First-principles data

MACE-MPA-0 (machine-learned potential) gives orthorhombic GeHfO4 in No. 65 a conventional cell volume (12 atoms) of 134.3 Å³.
HSE06 hybrid DFT gives orthorhombic Pt5Ta3 in No. 65 a conventional cell volume of 253.7 Å³ and a number of formula units Z of 2.
r2SCANh gives LiCdBO3 in P-6 a conventional cell volume of 193.5 Å³, a number of atoms in the cell of 18 and a volume per atom of 10.75 Å³.
PET-OMAD-S (machine-learned potential) predicts that tetragonal GePt2SnSr in No. 129 has a conventional cell volume (Z = 2) of 208.2 Å³.
PET-OMAD-S (machine-learned potential) gives scheelite-type INaO4 in No. 88 a conventional cell volume of 346.6 Å³ and a number of formula units Z of 4.
r2SCAN meta-GGA gives cubic Cr4MoSc in No. 216 a conventional cell volume (Z = 4) of 327.1 Å³.
r2SCAN+rVV10 gives cubic ordered Ga0.75Al0.25Sb in No. 215 a conventional cell volume (8 atoms) of 229.4 Å³ and a volume per atom of 28.68 Å³.
GGA-PBEsol gives cubic Au4ScSn in No. 216 a conventional cell volume (24 atoms) of 465.0 Å³ and a volume per atom of 19.37 Å³.
GGA-PBEsol gives monoclinic In3Na5O4 in No. 12 a conventional cell volume (24 atoms) of 413.2 Å³.
GGA-PBE predicts that orthorhombic FeMnNiPt in No. 47 has a conventional cell volume (4 atoms) of 52.42 Å³ and a volume per atom of 13.10 Å³.
HSE06 hybrid DFT predicts that tetragonal AlMoNi2 in No. 123 has a conventional cell volume of 48.62 Å³ and a number of atoms in the cell of 4.
GGA-PBEsol predicts that NaLi2BN2 in I4/mmm has a conventional cell volume (Z = 2) of 124.7 Å³ and a volume per atom of 10.39 Å³.
r2SCAN+U+rVV10 gives monoclinic O2PbTi in No. 13 a conventional cell volume (Z = 20) of 1226 Å³ and a volume per atom of 15.33 Å³.
r2SCAN+U predicts that orthorhombic FeO8V3 in No. 38 has a conventional cell volume of 244.1 Å³, a number of formula units Z of 2 and a volume per atom of 10.17 Å³.
GGA-PBEsol predicts that Nb2TiVS8 in Cm has a conventional cell volume of 496.1 Å³ and a number of formula units Z of 2.
r2SCAN+rVV10 predicts that trigonal Cl6INb3Te in No. 156 has a conventional cell volume (Z = 1) of 283.8 Å³.
GGA-PBEsol predicts that CuAu-type Ga0.5In0.5P has a conventional cell volume of 90.51 Å³ and a number of atoms in the cell of 4.
r2SCAN+U gives rhombohedral Ni37O38Pb in No. 148 a conventional cell volume (hexagonal axes) of 2134 Å³, a number of formula units Z of 3 and a volume per atom of 9.360 Å³.
r2SCAN+U gives orthorhombic F5Fe2KO in No. 71 a conventional cell volume (18 atoms) of 244.3 Å³ and a volume per atom of 13.57 Å³.
HISS predicts that Ta3NbCr3 in P-6m2 has a conventional cell volume (7 atoms) of 106.1 Å³ and a volume per atom of 15.15 Å³.
r2SCAN meta-GGA predicts that tetragonal CN2Zn in No. 91 has a conventional cell volume (16 atoms) of 202.9 Å³.
HSE06 hybrid DFT predicts that rhombohedral AlN5Sc2Y2 in No. 160 has a conventional cell volume (hexagonal axes) of 358.4 Å³ and a number of atoms in the cell of 30.
r2SCAN meta-GGA gives Hf3TaC2N2 in Cmmm a conventional cell volume (Z = 2) of 187.3 Å³ and a volume per atom of 11.71 Å³.
r2SCAN meta-GGA gives ScBiO3 in R-3 a conventional cell volume (hexagonal axes) of 412.8 Å³, a number of formula units Z of 6 and a volume per atom of 13.76 Å³.